r2SCAN predicts that Ti3MoNi (Cmcm) has a compression modulus of 159 GPa. PBEsol predicts that L12 Cu₃Au (remark: without LO-TO splitting) has a maximum zone-center phonon frequency (no LO-TO splitting) of 223 1/cm. HSE06 + spin-orbit coupling gives Mg₅BaSi₃ (Cmcm) an undoped Seebeck coefficient at 300 K in the density-of-states scattering model of 17 μV K⁻¹, an undoped Seebeck coefficient at 600 K in the density-of-states scattering model of -9 μV K⁻¹ and an undoped Seebeck coefficient at 900 K in the density-of-states scattering model of -18 μV K⁻¹. r2SCAN predicts that Ni₈Sb (001) (I4/mmm) (3.6 Å film) has a work function of 4.73 eV.